DFT results

DFT (r2SCAN) run on Cu2CdGeSSe3 (Cm), 2 GPa finished: minimum optical phonon frequency ω_min at the Γ point (imaginary modes negative) = 46.16 cm-1
DFT (r2SCAN) run on orthorhombic Ru2Ge3, (110) surface plane, Ge-terminated, with Ge and 2 Ru beneath finished: WF = 4.6 eV
DFT (r2SCAN) run on Rh2In2Ga (P4/mbm) finished: ε_2 at 0.5 eV excluding the intraband (Drude) term = 34, ε_2 at 0.75 eV excluding the intraband (Drude) term = 19, ε_2 at 1 eV excluding the intraband (Drude) term = 8.2, ε_2 at 1.25 eV excluding the intraband (Drude) term = 7.3, ε_2 at 1.5 eV excluding the intraband (Drude) term = 13, ε_2 at 2 eV excluding the intraband (Drude) term = 16
r²SCAN with HSE06 band edges run on Ni2Si on ZnTe(001) (remark: this method failed a lab check: a barrier's change between two contacts on one III–V crystal; this method failed a lab check: a barrier's change between two nitrides or other such compounds on Si or Ge) finished: electron barrier height = 1.36 eV, hole barrier height = 0.600 eV
DFT (r2SCAN) run on ScAl2Ga2N5 (R3m) finished: static dielectric constant = 10
r²SCAN with HSE06 band edges run on disilicon dinitride oxide (Cmc21), H on the O site (HO) (remark: further charges may be stable) finished: zero-phonon line energy E_ZPL for capture of a hole by the defect with charge -1 = 3.61 eV, relaxation energy for hole capture in charge state -1 = 1.82 eV, peak photon energy emitted if hole capture by the -1 charge state is radiative = 1.79 eV, emission FWHM at room temperature for hole capture in charge state -1 = 0.85 eV
DFT (r2SCAN) run on Ba2LaNbO6 (C2/m) finished: electron effective mass along b = 0.58 m0, electron effective mass at 5° from the c axis = 0.65 m0, conduction-band effective mass 5° off the bc-plane normal = 5.7 m0
r²SCAN shifted to the HSE06 gap run on SrPb2PuO6 (C2/m) finished: threshold energy for direct absorption of 1 per micrometer = 2.81 eV, calculated offset of the absorption onset above the band gap = 0.16 eV, threshold energy for direct absorption of 10 per micrometer = 3.70 eV, coefficient of direct absorption for 589 nm light = 0.00 per μm, maximum theoretical PV efficiency for a 0.5-micrometer-thick absorber (direct absorption only) = 4.9 %
r²SCAN shifted to the HSE06 gap run on HoWB4 (Pbam) finished: refractive index along the a axis at 589 nm = 3.56, refractive index n_b at 589 nm = 4.12, RI at 589 nm (along c) = 3.74
r²SCAN+rVV10 with HSE06 band edges run on MgRh2O4(110)/BaSnO3(110) interface, coincidence cell 2 finished: VBM of MgRh2O4 relative to BaSnO3 = 1.58 eV, CBM of MgRh2O4 relative to BaSnO3 = 2.11 eV
r²SCAN+rVV10 run on Cu(110) with a Pt2Si(101) overlayer, coincidence cell 2 finished: work per unit area to separate the interface into two free surfaces = 3.28 J/m², shortest interatomic distance across the interface = 2.35 Å, Φ(Pt2Si) − Φ(Cu) = 0.563 eV
DFT (r2SCAN) run on TiTa2AlC2 (P63/mmc) finished: density of electronic states at ε_F = 0.23 per eV per atom
r²SCAN+rVV10 run on Sr0.511Pb0.489Se (Fm-3m), randomly mixed alloy finished: E_mix = 7.8 meV/atom, regular solution parameter Ω = 0.062 eV per shared site, density = 6.28 g/cm3, (V − V_Vegard)/V_Vegard = 0.3 %
hybrid DFT (HSE06) run on CeNiSi (I41md) finished: formation energy from the elements = -0.8 eV atom⁻¹
r²SCAN+rVV10 run on Ba2IrO5 (Pnma) finished: shear elastic modulus = 52 GPa, Young's modulus (Y) = 133 GPa
DFT (PBEsol) run on LuMgHf2N4 (Imma), wavelength: 633, thickness: 10 finished: lowest principal plasma energy = 4.74 eV, E_p,mid/E_p,max of the three principal plasma energies = 0.97, width of the transparency window above the lowest plasmon = 0.81 eV, reflectivity at 633 nm = 4 %, Q_LSP (−ε′/ε″) at 633 nm = 0.00, L* colour parameter = 42
DFT (r2SCAN) run on MnFe2InC (C2/m) finished: shear elastic modulus = 82.2 GPa, Young's modulus (Y) = 206 GPa, Poisson ratio = 0.25, density = 7.70 g/cm3, K = 137 GPa, universal anisotropy index (5G_V/G_R + K_V/K_R − 6) = 0.18
r²SCAN+rVV10 run on C26H16N8O2 (P-1) finished: energy separation between the two highest valence bands = 0.04 eV
DFT (r2SCAN) run on Cr3RuN (Pm-3m) finished: Cr–N nearest-neighbor distance = 1.95 Å, Cr–Ru nearest-neighbor distance = 2.75 Å
r²SCAN+U run on manganese orthotitanate (P4322), (100) surface plane, terminated by half a plane of O, with Mn3Ti beneath, from the bulk band edges finished: surface electron affinity = 3.4 eV
DFT (r2SCAN) run on La2Zr2O7 (C2/m), at 300 K finished: phonon thermal conductivity (κ_ph) = 5.0 W/m-K, monoisotopic lattice thermal conductivity = 5.0 W/m-K, lattice thermal conductivity including grain-boundary scattering (100 nm grains) = 3.5 W/m-K, lattice heat diffusivity = 2.7 mm²/s, C_V/V = 1.84 MJ/(m³ K), heat-capacity-weighted relative anharmonic linewidth (% of phonon frequency) = 2.9; vs measured: La2Zr2O7 (Fd-3m): thermal conductivity 1.5 W/(m K)
DFT (r2SCAN) run on Sm4Ge3S12 (R3c) finished: electron occupation of the 5d subshell per samarium atom = 1.7, electron occupation of the 4s subshell per germanium atom = 1.2, centroid of the occupied Ge 4s PDOS (E_VBM = 0) = -9.96 eV, electron occupation of the 4p subshell per germanium atom = 2.2, electron occupation of the 3p subshell per sulfur atom = 4.6, centroid of the occupied S 3p PDOS (E_VBM = 0) = -2.23 eV
DFT (r2SCAN) run on Pd5Zn4Al (P4/mmm) finished: formation energy from the elements = -0.7 eV atom⁻¹
DFT (r2SCAN) run on Sr2CaPtO6 (P21/c) finished: dω/dP of the highest-frequency phonon = 6.9 cm-1/GPa, Grüneisen constant of the highest-frequency vibration = 1.19, smallest Gruneisen parameter of phonon modes at 50 cm-1 and above = 0.47, bulk modulus = 123 GPa
r²SCAN+rVV10 run on Ba5Nb4O15(0001) with an Au(111) overlayer (remark: this method failed a lab check: work of separation) finished: work per unit area to separate the interface into two free surfaces = 0.568 J/m²
DFT (r2SCAN) run on Y2C3N6 (C2/m), Cd on the Y site (CdY), on 1 of 8 sublattice sites finished: calculated width of the largest electronic gap close to E_F = 2.732 eV, calculated gap between the highest occupied and lowest unoccupied levels = 0.000 eV
DFT (r2SCAN) run on antiperovskite Mn3SnN (Pm-3m), dilute Ni solute (remark: it replaces Mn) finished: E_sol at the solubility limit = 0.88 eV, solute relaxation volume = -4.7 Å³ per solute atom, magnetic moment of the solute atom = 0.3 Bohr magnetons
r²SCAN+rVV10 run on AuPS4 (P-1) finished: formation energy from the elements = -0.2 eV atom⁻¹
DFT (r2SCAN) run on Sc2Au4ZnAl (R-3m) finished: asymmetry parameter η of the Al EFG tensor = 0.00, absolute value of the nuclear quadrupole coupling constant of aluminum = 0.675 MHz, frequency of the uppermost Al NQR line = 0.202 MHz
hybrid DFT (HSE06) run on In2BNSb2 (Cm) finished: calculated electronic band gap = 0.0 eV
DFT (PBEsol) run on Co2FePb (Fm-3m) finished: incompressibility = 161 GPa
r²SCAN+rVV10 run on Fm-3m Co2FeAl(100) on Pm-3m KMgF3(100) finished: shortest interatomic distance across the interface = 2.20 Å, interface dipole (ID) = 1.39 eV